Simulation summary

r2SCAN+rVV10 run on I4/mmm TiAl3(112) on Pnma BaH2(100) finished: shortest interfacial contact distance = 1.84 Å, potential step due to the interface dipole = 1.25 eV
r2SCAN+rVV10 run on trigonal SiO2(10-11) on top of rhombohedral GeTe(11-20), lattice match 2 finished: shortest interfacial contact distance = 1.80 Å
r2SCAN+rVV10 run on α-V3S(110) on top of cubic InSb(110) finished: shortest interfacial contact distance = 2.68 Å, potential step due to the interface dipole = -0.764 eV
r2SCAN+rVV10 run on P21/c GeS2(001) on Fd-3m C(111) finished: shortest interfacial contact distance = 1.81 Å
r2SCAN+rVV10 run on orthorhombic NbB(001) on top of orthorhombic BaAu2P4(001) finished: shortest interfacial contact distance = 1.98 Å
r2SCAN+rVV10 run on hexagonal AuSn(10-10) on top of tetragonal ZnGeAs2(101) finished: shortest interfacial contact distance = 2.51 Å, potential step due to the interface dipole = -0.21 eV
r2SCAN+rVV10 run on anti-ThCr2Si2-type La2BiO2(101) on top of cubic HfO2(111) finished: shortest interfacial contact distance = 1.90 Å, potential step due to the interface dipole = -1.23 eV
r2SCAN+rVV10 run on face-centered cubic Pt(111) on top of trigonal Pd3P2S8(0001) finished: shortest interfacial contact distance = 2.15 Å, potential step due to the interface dipole = 0.0125 eV
r2SCAN+rVV10 run on trigonal Ti6O(0001) on top of rhombohedral FeBO3(0001) finished: shortest interfacial contact distance = 2.04 Å
r2SCAN+rVV10 run on CaF2-type NiSi2(111) on top of cubic NaF(100) finished: shortest interfacial contact distance = 1.86 Å, potential step due to the interface dipole = 2.83 eV
r2SCAN+rVV10 run on orthorhombic YGe3(010) on top of face-centered cubic Pd(100) finished: shortest interfacial contact distance = 2.55 Å, contact potential difference V_CPD = -0.0303 eV
r2SCAN+rVV10 run on hexagonal Ru(10-11) on top of rhombohedral LiTaO3(11-20) finished: shortest interfacial contact distance = 1.99 Å, potential step due to the interface dipole = 0.370 eV